## Pd12Ag3Sn in #123
MACE-MPA-0 (machine-learned potential) results
unit cell volume: 259.1 Å³
number of atoms in the cell: 16

## LaBr2I in R-3m
r2SCAN+D3(BJ) results
unit-cell volume (hexagonal axes): 818.0 Å³
number of atoms in the cell: 24
volume per atom: 34.08 Å³

## LaHfAs2 in #166
r2SCAN results
unit cell volume (hexagonal axes, 12 atoms): 287.2 Å³

## beta-Sn in #141
GFN1-xTB (tight binding) results
unit cell volume: 88.92 Å³
number of atoms in the cell: 4

## Mg3Mo2F12 in P-421m
r2SCAN results
volume of the unit cell: 422.6 Å³
number of formula units Z: 2

## NbMo5IrPt in #25
PBE results
unit cell volume (8 atoms): 127.3 Å³

## Pt3Ag5 in R-3m
HISS results
unit-cell volume (hexagonal axes): 392.6 Å³
number of formula units Z: 3

## monoclinic Ag2CO3
PBEsol results
volume of the conventional unit cell (Z = 2): 148.2 Å³